Simulation summary

At the r²SCAN level, LiSm2Rh2 (Immm) shows a unit cell volume (Z = 2) of 204.5 Å³ and a volume per atom of 20.45 Å³.
According to r2SCAN+U, Mn₂SrOF₄ (I4₁/a, #88) has a conventional cell volume of 443.5 Å³ and a number of formula units Z of 4.
At the GGA-PBEsol level, InP (indium(III) phosphide) shows a cell volume of 202.6 Å³ and a number of formula units Z of 4.
At the r2SCANh level, Sr₂₄BiSb₇B₈O₂₄ (P3̄m1, #164) shows a cell volume of 1350 Å³, a number of formula units Z of 1 and a volume per atom of 21.10 Å³.